Computed values

## TaCoAl5 (P4/mmm)
SG4 results
average DOS within approximately ±0.4 eV of the Fermi level: 0.484 states/eV per atom

## Nb2Se3Te (P-6m2), neutral Te-on-Se antisite (site 1 of 3), 36-atom cell
rVV10 results
average DOS within approximately ±0.4 eV of the Fermi level: 0.827 states/eV per atom

## orthorhombic NTiZr (Pmmn), hafnium on the zirconium site (HfZr), dopant: Hf, 25%
rev-vdW-DF2 results
average DOS within approximately ±0.4 eV of the Fermi level: 0.697 states/eV per atom

## monoclinic Ag4ScSr2YZn4 (C2/m)
PBEsol results
average DOS within approximately ±0.4 eV of the Fermi level: 0.730 states/eV per atom
arithmetic mean of the Voigt and Reuss shear moduli: 17.47 GPa
polycrystalline Young's modulus (Hill): 47.36 GPa
Poisson's ratio (Voigt–Reuss–Hill average): 0.355
isotropic aggregate V_P: 3.515 km s⁻¹
aggregate shear-wave velocity V_S: 1.667 km s⁻¹

## TaW7 (P-4m2), neutral H interstitial, 32-atom cell
r2SCAN+SOC results
average DOS within approximately ±0.4 eV of the Fermi level: 0.399 states/eV per atom

## V13Pd3 (Amm2), neutral V vacancy (site 4 of 7), 32-atom cell
optB88-vdW results
average DOS within approximately ±0.4 eV of the Fermi level: 1.127 states/eV per atom

## hexagonal Co3Mn2Si (P63/mmc)
PBEsol results
average DOS within approximately ±0.4 eV of the Fermi level: 1.229 states/eV per atom
spin polarization near the Fermi level: -21.11 %
arithmetic mean of the Voigt and Reuss shear moduli: 74.86 GPa
polycrystalline Young's modulus (Hill): 196.3 GPa
C11: 281.3 GPa
C12: 140.5 GPa

## NiNb2S6 (C2/m)
N12 results
average DOS within approximately ±0.4 eV of the Fermi level: 0.188 states/eV per atom

## rhombohedral CsNiS2 (R-3m)
PBEsol results
average DOS within approximately ±0.4 eV of the Fermi level: 0.682 states/eV per atom
spin polarization near the Fermi level: 35.72 %
largest local magnetic moment (spin contribution): 0.580 Bohr magnetons

## hexagonal Al2FeZr6 (P-62m), neutral aluminum-on-zirconium antisite (AlZr) (14-fold site), 27-atom supercell
r2SCAN results
average DOS within approximately ±0.4 eV of the Fermi level: 0.916 states/eV per atom

## monoclinic AgAu6In2Sb (Cm), tin on the indium site (SnIn) (10-fold site), 1 in every 6 substituted
r2SCAN results
average DOS within approximately ±0.4 eV of the Fermi level: 0.287 states/eV per atom

## cubic FeGaMnNb (P-43m)
PBEsol results
average DOS within approximately ±0.4 eV of the Fermi level: 0.858 states/eV per atom
spin polarization near the Fermi level: -54.47 %
largest local magnetic moment (spin contribution): 1.017 Bohr magnetons

## tetragonal Cu6GaO8 (I4/mmm)
PBEsol results
average DOS within approximately ±0.4 eV of the Fermi level: 0.439 states/eV per atom

## orthorhombic indium(III) antimonide (Pmna), uniaxial strain ∥ [001]: -3%
LDA results
average DOS within approximately ±0.4 eV of the Fermi level: 0.511 states/eV per atom

## tetragonal Cu4EuSn2 (I4/mcm)
HISS results
average DOS within approximately ±0.4 eV of the Fermi level: 0.229 states/eV per atom
spin polarization near the Fermi level: -0.20 %
largest local magnetic moment (spin contribution): 7.002 Bohr magnetons

## tetragonal Ag2Ti3 (I4/mmm), zinc on the silver site (ZnAg), 1 in every 18 substituted
LDA results
average DOS within approximately ±0.4 eV of the Fermi level: 1.091 states/eV per atom

## orthorhombic AuCu3 (Pmmm), neutral gold-on-copper antisite (AuCu) (next to 4 Au and 8 Cu), 32-atom supercell
HSE06 results
average DOS within approximately ±0.4 eV of the Fermi level: 0.229 states/eV per atom

## tetragonal Nb2Pd9Sb (P4/mmm), neutral antimony-on-palladium antisite (SbPd) (site 1 of 4), 24-atom supercell
r2SCAN+SOC results
average DOS within approximately ±0.4 eV of the Fermi level: 0.622 states/eV per atom

## Rh2PtCu3 (Pm)
PBEsol results
average DOS within approximately ±0.4 eV of the Fermi level: 1.109 states/eV per atom

## rhombohedral BiPSc2 (R-3m), zirconium on the scandium site (ZrSc), 1 in every 14 substituted
r2SCAN-L results
average DOS within approximately ±0.4 eV of the Fermi level: 0.389 states/eV per atom

## trigonal S5Sn4Te3 (P3m1)
BEEF-vdW results
remark: doubtful: it relaxed to a cell whose proportions differ from the given one's by over 8%
average DOS within approximately ±0.4 eV of the Fermi level: 0.340 states/eV per atom

## orthorhombic As3FeO7 (C2221)
PBEsol results
remark: not the ground state
average DOS within approximately ±0.4 eV of the Fermi level: 0.355 states/eV per atom
spin polarization near the Fermi level: -22.80 %
largest local magnetic moment (spin contribution): 1.382 Bohr magnetons

## monoclinic Au2Cu3InSn6 (Cm)
PBEsol results
average DOS within approximately ±0.4 eV of the Fermi level: 0.352 states/eV per atom

## tetragonal Pt2Rh5 (I4/mmm), neutral vacancy on the rhodium sublattice (VRh) (site 2 of 3), 35-atom supercell
r2SCAN results
average DOS within approximately ±0.4 eV of the Fermi level: 1.347 states/eV per atom